DFT results

Compound & Space group & Case & Functional & Result \\
\hline
K2ZnSb(SH)S3 & P-1 & electrons & r2SCAN + SOC & thermopower S with 1e+18 carriers/cm³ at room temperature -550 μV/K; thermopower S with 1e+19 carriers/cm³ at room temperature -356 μV/K; thermopower S with 1e+20 carriers/cm³ at room temperature -192 μV/K; thermopower S with 1e+21 carriers/cm³ at room temperature -64 μV/K \\
BaGe₇P₁₂ & R-3 & - & DFT-r2SCAN & hole polaron binding energy (Fröhlich model) 9 meV; large-polaron binding energy for electrons 11 meV \\